## ZrTi4Zn (P4/mmm, no. 123)
r2SCAN results
Zr 4d orbital occupancy per atom: 3.3
centre of gravity of the occupied Zr 4d states with respect to the Fermi energy: -1.39 eV
Ti 3d orbital occupancy per atom: 2.9
centre of gravity of the occupied Ti 3d states with respect to the Fermi energy: -1.28 eV
Zn 3d orbital occupancy per atom: 9.9
centre of gravity of the occupied Zn 3d states with respect to the Fermi energy: -7.31 eV

## CsRb2Ge2Cl7 (C2/m, no. 12)
r2SCAN+rVV10 results
Ge 4p orbital occupancy per atom: 1.6
Cl 3p orbital occupancy per atom: 5.5
band center ε_3p − E_VBM of occupied Cl states: -3.51 eV

## Nb2Ni9Ga (P4/mmm, no. 123)
r2SCAN results
Nb 4d orbital occupancy per atom: 4.4
centre of gravity of the occupied Nb 4d states with respect to the Fermi energy: -4.00 eV
Ni 3d orbital occupancy per atom: 8.8
centre of gravity of the occupied Ni 3d states with respect to the Fermi energy: -2.65 eV
Ga 4s orbital occupancy per atom: 1.3
centre of gravity of the occupied Ga 4s states with respect to the Fermi energy: -7.89 eV

## Rb5Au3O2 (Pbam, no. 55)
r2SCAN+rVV10 results
Rb 4p orbital occupancy per atom: 6.0
band center ε_4p − E_VBM of occupied Rb states: -11.31 eV
Au 5d orbital occupancy per atom: 9.8
band center ε_5d − E_VBM of occupied Au states: -3.19 eV
O 2p orbital occupancy per atom: 5.3
band center ε_2p − E_VBM of occupied O states: -1.69 eV

## Ba2TiS4 (Pnma, no. 62)
r2SCAN+rVV10 results
Ba 5p orbital occupancy per atom: 6.0
band center ε_5p − E_VBM of occupied Ba states: -12.08 eV
Ti 3d orbital occupancy per atom: 2.7
S 3p orbital occupancy per atom: 5.0
band center ε_3p − E_VBM of occupied S states: -1.66 eV

## BaAl(BO3)F2 (P-62c)
r2SCAN results
Ba 5p orbital occupancy per atom: 5.9
band center ε_5p − E_VBM of occupied Ba states: -9.63 eV
Al 3p orbital occupancy per atom: 0.6
band center ε_3p − E_VBM of occupied Al states: -3.99 eV
B 2p orbital occupancy per atom: 1.1
band center ε_2p − E_VBM of occupied B states: -3.75 eV

## Y3Cu6Ga5 (Immm, no. 71)
r2SCAN results
Y 4d orbital occupancy per atom: 2.2
centre of gravity of the occupied Y 4d states with respect to the Fermi energy: -2.59 eV
Cu 3d orbital occupancy per atom: 9.7
centre of gravity of the occupied Cu 3d states with respect to the Fermi energy: -3.32 eV
Ga 4s orbital occupancy per atom: 1.2
centre of gravity of the occupied Ga 4s states with respect to the Fermi energy: -6.90 eV

## ScIrF6 (R-3, no. 148)
r2SCAN results
Sc 3d orbital occupancy per atom: 1.0
band center ε_3d − E_VBM of occupied Sc states: -5.76 eV
Ir 5d orbital occupancy per atom: 6.9
band center ε_5d − E_VBM of occupied Ir states: -1.73 eV
F 2p orbital occupancy per atom: 5.6
band center ε_2p − E_VBM of occupied F states: -5.18 eV

## Y2GaGe (P2_1/m, no. 11)
r2SCAN results
Ge 4s orbital occupancy per atom: 1.3
centre of gravity of the occupied Ge 4s states with respect to the Fermi energy: -8.68 eV
Ge 4p orbital occupancy per atom: 3.0
centre of gravity of the occupied Ge 4p states with respect to the Fermi energy: -2.57 eV

## Ag(NH3)I (P21/m)
r2SCAN+rVV10 results
I 5p orbital occupancy per atom: 5.5
band center ε_5p − E_VBM of occupied I states: -1.99 eV

## SrCu4Ga4 (I4/m)
r2SCAN results
Cu 3d orbital occupancy per atom: 9.7
centre of gravity of the occupied Cu 3d states with respect to the Fermi energy: -3.75 eV
Ga 4s orbital occupancy per atom: 1.2
centre of gravity of the occupied Ga 4s states with respect to the Fermi energy: -6.87 eV
Ga 4p orbital occupancy per atom: 2.6
centre of gravity of the occupied Ga 4p states with respect to the Fermi energy: -3.80 eV

## Rb2Cu2ScS4 (C2/m, no. 12)
r2SCAN results
Rb 4p orbital occupancy per atom: 6.0
centre of gravity of the occupied Rb 4p states with respect to the Fermi energy: -11.09 eV
Cu 3d orbital occupancy per atom: 9.6
centre of gravity of the occupied Cu 3d states with respect to the Fermi energy: -2.19 eV
Sc 3d orbital occupancy per atom: 1.6
S 3p orbital occupancy per atom: 5.0

## NaIO2F2 (Cmcm, no. 63)
r2SCAN results
I 5p orbital occupancy per atom: 2.2
band center ε_5p − E_VBM of occupied I states: -4.72 eV
O 2p orbital occupancy per atom: 4.9
band center ε_2p − E_VBM of occupied O states: -1.58 eV
F 2p orbital occupancy per atom: 5.6
band center ε_2p − E_VBM of occupied F states: -3.11 eV

## In4BiTe2 (C2/m, no. 12)
r2SCAN+rVV10 results
In 5s orbital occupancy per atom: 1.4
centre of gravity of the occupied In 5s states with respect to the Fermi energy: -4.88 eV
In 5p orbital occupancy per atom: 1.6
Bi 6s orbital occupancy per atom: 1.7
centre of gravity of the occupied Bi 6s states with respect to the Fermi energy: -10.96 eV
Bi 6p orbital occupancy per atom: 3.3

## one-dimensional long-period superstructure PdCu3 (P4/mmm, no. 123)
r2SCAN results
Pd 4d orbital occupancy per atom: 9.5
centre of gravity of the occupied Pd 4d states with respect to the Fermi energy: -3.04 eV
Cu 3d orbital occupancy per atom: 9.8
centre of gravity of the occupied Cu 3d states with respect to the Fermi energy: -2.54 eV

## Cd4Al6PoO12 (I-43m, no. 217)
r2SCAN results
O 2p orbital occupancy per atom: 5.3
band center ε_2p − E_VBM of occupied O states: -2.45 eV

## Co3Mn5O16 (Cm, no. 8)
r2SCAN+U results
Co 3d orbital occupancy per atom: 6.9
band center ε_3d − E_VBM of occupied Co states: -3.44 eV
Mn 3d orbital occupancy per atom: 4.8
band center ε_3d − E_VBM of occupied Mn states: -3.92 eV
O 2p orbital occupancy per atom: 4.8
band center ε_2p − E_VBM of occupied O states: -3.05 eV

## TaCl4 (C2/m)
r2SCAN+rVV10 results
Ta 5d orbital occupancy per atom: 3.5
Cl 3p orbital occupancy per atom: 5.3
band center ε_3p − E_VBM of occupied Cl states: -3.40 eV

## Y3Cu2In4 (C2/m, no. 12)
r2SCAN results
Y 4d orbital occupancy per atom: 2.1
centre of gravity of the occupied Y 4d states with respect to the Fermi energy: -2.15 eV
Cu 3d orbital occupancy per atom: 9.7
centre of gravity of the occupied Cu 3d states with respect to the Fermi energy: -3.08 eV
In 5s orbital occupancy per atom: 1.1
centre of gravity of the occupied In 5s states with respect to the Fermi energy: -6.14 eV

## Ca4InGeN2 (Amm2, no. 38)
r2SCAN results
In 5s orbital occupancy per atom: 1.4
centre of gravity of the occupied In 5s states with respect to the Fermi energy: -5.26 eV
In 5p orbital occupancy per atom: 2.3
centre of gravity of the occupied In 5p states with respect to the Fermi energy: -2.19 eV
Ge 4s orbital occupancy per atom: 1.6
centre of gravity of the occupied Ge 4s states with respect to the Fermi energy: -8.05 eV

## Dy3NiGaSe7 (P6_3, no. 173)
r2SCAN results
Dy 5d orbital occupancy per atom: 1.8
Ni 3d orbital occupancy per atom: 8.5
band center ε_3d − E_VBM of occupied Ni states: -2.31 eV
Ga 4s orbital occupancy per atom: 1.0
band center ε_4s − E_VBM of occupied Ga states: -7.45 eV
Ga 4p orbital occupancy per atom: 1.8

## Mn2RuZnN (P4/mmm, no. 123)
r2SCAN results
Mn 3d orbital occupancy per atom: 5.6
centre of gravity of the occupied Mn 3d states with respect to the Fermi energy: -3.19 eV
Ru 4d orbital occupancy per atom: 7.4
centre of gravity of the occupied Ru 4d states with respect to the Fermi energy: -2.61 eV
Zn 3d orbital occupancy per atom: 10
centre of gravity of the occupied Zn 3d states with respect to the Fermi energy: -7.52 eV

## CoIr (Pmmn, no. 59)
r2SCAN results
Co 3d orbital occupancy per atom: 7.7
centre of gravity of the occupied Co 3d states with respect to the Fermi energy: -2.80 eV
Ir 5d orbital occupancy per atom: 7.9
centre of gravity of the occupied Ir 5d states with respect to the Fermi energy: -3.81 eV

## Zr3Zn2Al (Cmmm)
r2SCAN results
Zr 4d orbital occupancy per atom: 3.4
centre of gravity of the occupied Zr 4d states with respect to the Fermi energy: -1.97 eV
Zn 3d orbital occupancy per atom: 9.9
centre of gravity of the occupied Zn 3d states with respect to the Fermi energy: -7.50 eV
Al 3p orbital occupancy per atom: 2.5
centre of gravity of the occupied Al 3p states with respect to the Fermi energy: -2.73 eV